Simulation summary

| formula | space group | functional | remark | result |
|---|---|---|---|---|
| Si$_{17}$C$_{18}$ | Cm | r²SCAN | - | unit cell volume (140 atoms) 1427 Å³ |
| indium metal (In) | I4$_{1}$/amd | GGA-PBEsol | doubtful | volume of the conventional unit cell 104.7 Å³; number of atoms in the cell 4 |
| BaIn2O4 | Fd-3m | r²SCAN | - | unit cell volume (Z = 8) 900.5 Å³ |
| LiC$_{2}$S$_{2}$ | C2/m | HSE | - | unit cell volume (20 atoms) 381.4 Å³ |
| CoRu$_{3}$Sb$_{9}$Te$_{3}$ | R$\bar{3}$ | r²SCAN | - | cell volume V (hexagonal axes, 96 atoms) 2387 Å³; volume per atom 24.86 Å³ |
| AlWN$_{3}$ | Pmc2$_{1}$ | PET-MAD-S 1.6 (machine-learned potential) | - | cell volume V 124.6 Å³; number of formula units Z 2 |
| CaB$_{2}$C$_{6}$ | Fmm2 | r2SCAN+rVV10 | - | volume of the unit cell (Z = 4) 406.8 Å³ |
| Nd$_{3}$CuO$_{6}$ | P2/m | r²SCAN | - | unit-cell volume (Z = 1) 141.1 Å³; volume per atom 14.11 Å³ |
| Ba$_{2}$OTe | P4/nmm | MACE-MPA-0+D3(BJ) (machine-learned potential) | - | unit-cell volume 256.2 Å³; number of formula units Z 2; volume per atom 32.03 Å³ |
| SrRh$_{4}$As$_{3}$ | Pnma | r²SCAN | - | cell volume (Z = 4) 581.4 Å³ |
| ZnHg$_{3}$Se$_{4}$ | Amm2 | Stillinger-Weber (force field) | - | unit cell volume (16 atoms) 462.5 Å³ |
| RhAsTe | Pca2$_{1}$ | r²SCAN | - | unit-cell volume (12 atoms) 239.2 Å³ |
| RbBa2PCl2 | P-6m2 | PET-OMAD-S (machine-learned potential) | - | unit cell volume (6 atoms) 206.9 Å³; volume per atom 34.49 Å³ |
| Ni$_{4}$Pt$_{4}$Cu | I4/mmm | GGA-PBEsol | - | unit cell volume 229.3 Å³; number of formula units Z 2 |
| zirconium oxide (ZrO$_{2}$) | I4/mmm | GGA-PBE | - | unit cell volume (6 atoms) 59.64 Å³ |
| ScVB4 | P6/mmm | GGA-PBEsol | - | unit cell volume (Z = 1) 51.82 Å³ |
| Al$_{3}$InN$_{4}$ | Pm$\bar{3}$m | r²SCAN | - | unit cell volume 76.71 Å³; number of formula units Z 1 |
| YSiTe$_{3}$ | P$\bar{3}$1m | rev-vdW-DF2 | - | volume of the unit cell (10 atoms) 327.4 Å³ |
| Mg$_{7}$In | P$\bar{6}$m2 | BEEF-vdW | - | conventional cell volume (8 atoms) 184.5 Å³; volume per atom 23.06 Å³ |
| Sr$_{6}$Pt$_{2}$Au | P$\bar{3}$1m | vdW-DF3-opt1 | - | conventional cell volume (Z = 1) 335.1 Å³; volume per atom 37.23 Å³ |
| AgS$_{2}$ | Pnnm | GGA-PBE | - | cell volume 123.8 Å³; number of atoms in the cell 6 |
| olivine-type Mg$_{2}$GeSe$_{4}$ | - | GGA-PBEsol | - | unit cell volume (Z = 4) 663.0 Å³ |
| SiGe | R$\bar{3}$m | LAK | - | cell volume (hexagonal axes, 12 atoms) 265.8 Å³ |
| Zr3Ag4Ge2 | P-62m | GGA-PBE | - | unit cell volume 169.7 Å³; number of formula units Z 1; volume per atom 18.86 Å³ |
| TiMo$_{2}$ | Fd$\bar{3}$m | r²SCAN | - | conventional cell volume (Z = 8) 404.4 Å³; volume per atom 16.85 Å³ |
| Sc$_{4}$S$_{3}$ | Cmmm | r²SCAN | - | conventional cell volume (Z = 2) 268.1 Å³ |
| disodium peroxide (NaO) | P$\bar{6}$2m | LAK | - | volume of the conventional unit cell 142.1 Å³; number of atoms in the cell 12 |
| Ta2WMn | Pmma | r²SCAN | - | unit-cell volume 124.5 Å³; number of atoms in the cell 8 |
| AlSeBr | R3m | HSE06+D3 | - | volume of the unit cell (hexagonal axes) 237.3 Å³; number of atoms in the cell 9 |
| CuNiCoO4 | Imma | r2SCAN+U | - | unit cell volume 265.7 Å³; number of atoms in the cell 28; volume per atom 9.490 Å³ |
| ZrSi$_{2}$O$_{6}$ | C2/c | HSE | - | unit cell volume (Z = 4) 463.7 Å³ |
| PtCuAl$_{3}$ | P3m1 | GGA-PBEsol | - | cell volume V (Z = 1) 76.68 Å³ |